Simulation summary

| compound | symmetry | method | result |
|---|---|---|---|
| BaAgAs | P6_3/mmc, #194 | r²SCAN+rVV10 | unit cell volume (6 atoms) 163.8 Å³ |
| cubic perovskite BaVO3 | - | r²SCAN | unit cell volume (5 atoms) 60.95 Å³ |
| Sc5GaAs6 | P4/mmm | TPSS | unit cell volume 246.8 Å³; number of formula units Z 1; volume per atom 20.57 Å³ |
| Ba2SrIr2O9 | P63/mmc | HSE06 | unit cell volume 398.4 Å³; number of formula units Z 2; volume per atom 14.23 Å³ |
| defect chalcopyrite CdIn2Te4 | I-4 | r²SCAN+rVV10 | unit cell volume (14 atoms) 493.8 Å³; volume per atom 35.27 Å³ |
| L12 Ni3Mn | Pm-3m, #221 | LDA | unit cell volume 41.28 Å³; number of atoms in the cell 4 |
| Mg2Zn3SSe4 | R3m | PET-OMat-S (machine-learned potential) | unit cell volume (hexagonal axes) 725.7 Å³; number of atoms in the cell 30 |
| Te3O5F2 | P2_1, #4 | r²SCAN+rVV10 | unit cell volume 578.8 Å³; number of atoms in the cell 40 |